Computed values

1. Li₅Tl₃Br₁₂ (P1̄, no. 2): r2SCAN+rVV10 volume of the unit cell 528.4 Å³, number of atoms in the cell 20
2. Fe2PdZn (P4/mmm): SevenNet-0 (machine-learned potential) (remark: not the ground state) volume of the unit cell 55.76 Å³, number of formula units Z 1